{"formula": "TlGaTe2", "sg": "Ama2", "xc": "HSE06", "unit cell volume [Å³]": 692.9, "number of formula units Z": 4}
{"formula": "SOI2", "sg": "P21/m", "xc": "r²SCAN+D3(BJ)", "unit cell volume [Å³]": 247.0, "number of formula units Z": 2, "volume per atom [Å³]": 30.88}
{"formula": "greenockite (CdS)", "xc": "r2SCAN", "cell volume V [Å³]": 101.6, "number of formula units Z": 2, "volume per atom [Å³]": 25.40}
{"formula": "Rb2MnSe2", "sg": "Ibam", "xc": "PBE", "volume of the unit cell [Å³]": 686.5, "number of formula units Z": 4}
{"formula": "trigonal HgS2Zn", "sg": "P3m1, #156", "xc": "vdW-DF3-opt1", "conventional cell volume (8 atoms) [Å³]": 179.2}
{"formula": "monoclinic AgAu", "sg": "P21/m, #11", "xc": "PBEsol", "cell volume [Å³]": 67.27, "number of formula units Z": 2}
{"formula": "rhombohedral As2Ga5N3", "sg": "R3m, #160", "xc": "PET-OMAD-S (machine-learned potential)", "volume of the unit cell (hexagonal axes) [Å³]": 460.0, "number of atoms in the cell": 30}
{"formula": "Ca4BiSeSI", "sg": "I-4m2", "xc": "WC", "unit cell volume (Z = 2) [Å³]": 457.9}